First-principles data

compound; space group; case; functional; result
LaSc2InN4; P4/mmm; -; LDA (VWN); average DOS within approximately ±0.2 eV of the Fermi level 0.169 states/eV per atom
Hf5Ni3; P4/mmm; -; r2SCAN-L; average DOS within approximately ±0.2 eV of the Fermi level 0.860 states/eV per atom
orthorhombic Ru4Cu; #71; -; DFT (PBEsol); average DOS within approximately ±0.2 eV of the Fermi level 1.019 states/eV per atom
rhombohedral Zr2SiN; #166; lattice parameters set to Zr2AlN values; DFT (PBEsol); "average DOS within approximately ±0.2 eV of the Fermi level 0.452 states/eV per atom; avg. Fermi velocity vF 5.817 10⁵ m/s"
hexagonal Eu2PdCuP2; #187; lattice parameters set to Ca2PdCuP2 values; DFT (PBEsol); "average DOS within approximately ±0.2 eV of the Fermi level 2.006 states/eV per atom; spin polarization around the Fermi energy 94.61 %; maximum site-projected spin moment 6.679 Bohr magnetons"
rhombohedral NbMoS4; #160; -; HSE06+D3(BJ); average DOS within approximately ±0.2 eV of the Fermi level 0.328 states/eV per atom
Ta2WCO2; Amm2; -; hybrid DFT (HSE06); average DOS within approximately ±0.2 eV of the Fermi level 0.403 states/eV per atom
tetragonal ScTi2PdN; #140; -; rev-vdW-DF2; average DOS within approximately ±0.2 eV of the Fermi level 0.574 states/eV per atom